Computed values

ordered CdS0.25Se0.5Te0.25 in P-4m2, no. 115, -0.5% uniaxial deformation along [001] | DFT-HSE06 | average volume per atom: 29.5 Å3/atom